Compound & Space group & Functional & Result \\
\hline
Sc2YP3 & P4/mmm, #123 & PET-MAD-S 1.6 (machine-learned potential) & unit-cell volume 243.6 Å³; number of formula units Z 2 \\
Al5GaTi6 & C2/m, #12 & GGA-PBEsol & unit-cell volume 375.7 Å³; number of atoms in the cell 24; volume per atom 15.66 Å³ \\
RaLi2GeSe4 & I-42m, #121 & HSE & unit-cell volume (Z = 2) 428.9 Å³ \\
Li3N & P6/mmm & r²SCAN & unit-cell volume 43.52 Å³; number of formula units Z 1 \\
CdNi2Ba & R-3m, #166 & HSE & unit-cell volume (hexagonal axes, 12 atoms) 275.8 Å³ \\
Nb2RuCu3 & P63/mmc & GGA-PBEsol & unit-cell volume 165.2 Å³; number of atoms in the cell 12 \\
SrSn3S4 & Pm & HSEsol & unit-cell volume (8 atoms) 194.3 Å³; volume per atom 24.29 Å³ \\
InY4N3 & P6_3/mmc, #194 & r²SCAN & unit-cell volume (Z = 2) 285.9 Å³; volume per atom 17.87 Å³ \\